BaCd$_{2}$S$_{3}$ [Cmmm, No. 65] by GGA-PBEsol → conventional cell volume (Z = 2) 324.3 Å³
Zn$_{2}$Cd$_{2}$SeS$_{2}$Te [Cm, No. 8] by r²SCAN+D3(BJ)-ATM → conventional cell volume 401.6 Å³, number of atoms in the cell 16, volume per atom 25.10 Å³
Li$_{6}$PdZn$_{2}$ [R-3m, No. 166] by r²SCAN → conventional cell volume (hexagonal axes) 397.4 Å³, number of formula units Z 3
Bi$_{2}$Sb$_{2}$Te$_{3}$ [R-3m, No. 166] by r²SCAN+rVV10 → conventional cell volume (hexagonal axes) 701.2 Å³, number of formula units Z 3